[DFT-r2SCAN] Gd2HgO4 (space group C2/m): Curie Weiss temperature = -19 K
[r²SCAN+U] CaV4O4(PO4)4 (space group P-1): Curie Weiss temperature = 5.0 K